Simulation summary

DFT (r2SCAN) gives a neutral Ag vacancy in AgAs2AuBa2 [No. 187] (24-atom supercell) an electronic density of states near the Fermi level (within about 0.4 eV) of 0.208 states/eV per atom.
DFT (r2SCAN) gives AuBa2Ga3Zn4 [No. 115] a formation energy of -0.40 eV per atom.